First-principles data

formula	symmetry	system	functional	result
kilchoanite (Ca₃O₇Si₂)	-	(100) facet, top layer half a layer of Ca, then O	r²SCAN	mean surface energy 1.16 J/m²; filled surface states above valence top 0.67 eV; empty surface states below conduction bottom 0.45 eV; mean tensile surface stress averaged over directions 1.9 N/m
C₅Si₂TiV₂	P3m1	(0001) plane strained biaxially by -0.5%	PBEsol+DMFT	largest lasting moment of a d shell in the paramagnet 0.234 μB; largest instantaneous moment of a d shell 1.695 μB; mass enhancement of the quasiparticles 1.186